First-principles data

Task: estimate the r2SCAN+rVV10 result for amorphous B51N35C14 at 2.341 g/cm³ (remark: a learned potential made the glass).
Answer: electronic contribution to the dielectric constant 5.76 and total static dielectric constant 8.56

Q: What does r2SCAN+rVV10 give for melt-quenched amorphous Ge34Ga20Te30Se16 (remark: a learned potential made the glass)?
A: The electronic contribution to the dielectric constant is 14.0 and the total static dielectric constant is 21.8.

Task: estimate the r2SCAN+rVV10 result for melt-quenched amorphous Si0.84Ba0.06Al0.05B0.05O1.328N0.375 (remark: a learned potential made the glass).
Answer: electronic contribution to the dielectric constant 2.54 and total static dielectric constant 5.61

Task: estimate the r2SCAN+rVV10 result for melt-quenched amorphous Hf0.84Mg0.16O0.754N0.724 (remark: a learned potential made the glass).
Answer: electronic contribution to the dielectric constant 5.77 and total static dielectric constant 27.0

Q: What does r2SCAN+rVV10 give for melt-quenched amorphous Ge49Se51 (remark: a learned potential made the glass)?
A: The electronic contribution to the dielectric constant is 11.7 and the total static dielectric constant is 23.3.

Task: estimate the r2SCAN+rVV10 result for melt-quenched amorphous 94.7HfO2–5.3La2O3 (mol%) (remark: a learned potential made the glass).
Answer: electronic contribution to the dielectric constant 4.35 and total static dielectric constant 20.6

Task: estimate the r2SCAN+rVV10 result for melt-quenched amorphous 27.4Ta2O5–48.4ZrO2–24.2TiO2 (mol%) (remark: a learned potential made the glass).
Answer: electronic contribution to the dielectric constant 4.76 and total static dielectric constant 23.9

Task: estimate the r2SCAN+rVV10 result for melt-quenched amorphous 20.4Ga2O3–20.4In2O3–40.8SiO2–18.3ZnO (mol%) (remark: a learned potential made the glass).
Answer: electronic contribution to the dielectric constant 3.34 and total static dielectric constant 10.9

Task: estimate the r2SCAN+rVV10 result for melt-quenched amorphous 73.4HfO2–14.6Sc2O3–12Al2O3 (mol%) (remark: a learned potential made the glass).
Answer: electronic contribution to the dielectric constant 4.09 and total static dielectric constant 16.8

Q: What does r2SCAN+rVV10 give for melt-quenched amorphous Ge32As12Se28Te28 (remark: a learned potential made the glass)?
A: The electronic contribution to the dielectric constant is 11.5 and the total static dielectric constant is 18.9.

Task: estimate the r2SCAN+rVV10 result for melt-quenched amorphous H7.7N50.2Si42.1 (2.9 g/cm3) (remark: a learned potential made the glass).
Answer: electronic contribution to the dielectric constant 4.63 and total static dielectric constant 9.23

Task: estimate the r2SCAN+rVV10 result for melt-quenched amorphous 63.5SiO2–17.6Na2O–18.8ZrO2 (mol%) (remark: a learned potential made the glass).
Answer: electronic contribution to the dielectric constant 2.52 and total static dielectric constant 7.57